Calculated properties

monoclinic Ag2 Ba1 S2 Se2 Sn1 in C2 by HSE -> calculated E_gap 1.13 eV
tetragonal manganese aluminum in P4/mmm by PBEsol+SOC -> calculated E_gap 0.00 eV